DFT results

Task: estimate the r2SCAN meta-GGA result for SmEr3S6 [P21/m].
Answer: unit cell volume (Z = 2) 458.0 Å³

Task: estimate the MACE-MPA-0 (machine-learned potential) result for CoCu3 [Pm-3m, No. 221].
Answer: conventional cell volume 46.86 Å³ and number of formula units Z 1

Task: estimate the HSE06 hybrid DFT result for KRbTl2O2 [Cm, No. 8].
Answer: conventional cell volume 302.3 Å³, number of atoms in the cell 12 and volume per atom 25.19 Å³

Q: What does OFR2 give for CaMnF6 [P312, No. 149]?
A: The unit cell volume is 106.2 Å³, the number of formula units Z is 1 and the volume per atom is 13.27 Å³.

Q: What does SevenNet-0 (machine-learned potential) give for IrAu5 [P-1]?
A: The cell volume is 104.6 Å³ and the number of atoms in the cell is 6.

Q: What does DFT-LDA give for K [Im-3m, No. 229]?
A: The unit cell volume is 117.2 Å³ and the number of atoms in the cell is 2.

Task: estimate the DFT (PBE) result for Hg3S2F2 [I2_13, No. 199].
Answer: unit cell volume (28 atoms) 592.8 Å³

Q: What does vdW-DF2 give for Ti2PdAg [Fm-3m]?
A: The unit-cell volume is 288.8 Å³ and the number of formula units Z is 4.

Q: What does r2SCAN meta-GGA give for Rb3ScBr6 [R-3, No. 148]?
A: The cell volume (hexagonal axes) is 1161 Å³ and the number of formula units Z is 3.

Q: What does DFT-LDA give for YPd2Al3 [P6/mmm, No. 191]?
A: The volume of the conventional unit cell (Z = 1) is 100.5 Å³.

Q: What does PET-MAD-S 1.6 (machine-learned potential) give for Y3SeS2 [Immm, No. 71]?
A: The cell volume is 264.5 Å³ and the number of formula units Z is 2.

Q: What does r2SCAN meta-GGA give for Mg5CdZn2O8 [P4/mmm]?
A: The unit cell volume is 160.8 Å³, the number of formula units Z is 1 and the volume per atom is 10.05 Å³.

Q: What does r²SCAN+rVV10 give for RbPbCl3 [Cmcm, No. 63]?
A: The unit cell volume is 620.2 Å³, the number of atoms in the cell is 20 and the volume per atom is 31.01 Å³.

Q: What does MS2 give for Pb4Si3C [P3m1, No. 156]?
A: The unit cell volume is 217.0 Å³, the number of formula units Z is 1 and the volume per atom is 27.13 Å³.

Task: estimate the r2SCAN meta-GGA result for Ta2ON2 [Cmcm, No. 63].
Answer: volume of the conventional unit cell 468.8 Å³ and number of formula units Z 8

Q: What does r2SCAN meta-GGA give for Pd5ZnAl2 [Pbam, No. 55]?
A: The unit cell volume (16 atoms) is 227.7 Å³ and the volume per atom is 14.23 Å³.

Q: What does PBE+D3 give for SbPF10 [P-1]?
A: The unit-cell volume is 173.5 Å³, the number of atoms in the cell is 12 and the volume per atom is 14.46 Å³.

Q: What does r²SCAN+U give for FeCl2F [C2, No. 5]?
A: The volume of the unit cell (Z = 4) is 298.2 Å³.

Task: estimate the DFT (PBEsol) result for L12 Fe3Pd.
Answer: volume of the conventional unit cell (4 atoms) 49.44 Å³

Task: estimate the DFT (PBEsol) result for NpCuAsO [P4/nmm, No. 129].
Answer: cell volume (Z = 2) 119.2 Å³ and volume per atom 14.89 Å³

Task: estimate the SevenNet-0 (machine-learned potential) result for IrNi6Cu [P4/mmm].
Answer: cell volume 91.25 Å³ and number of atoms in the cell 8

Task: estimate the Stillinger-Weber (force field) result for CdZn4S5 [R3m].
Answer: unit cell volume (hexagonal axes) 621.8 Å³, number of atoms in the cell 30 and volume per atom 20.73 Å³

Q: What does r²SCAN+D3(BJ) give for ScAs3Se6 [R3m, No. 160]?
A: The unit cell volume (hexagonal axes) is 693.6 Å³ and the number of atoms in the cell is 30.

Q: What does r2SCAN meta-GGA give for Y2PBi [P4/nmm, No. 129]?
A: The unit cell volume is 245.3 Å³, the number of atoms in the cell is 8 and the volume per atom is 30.67 Å³.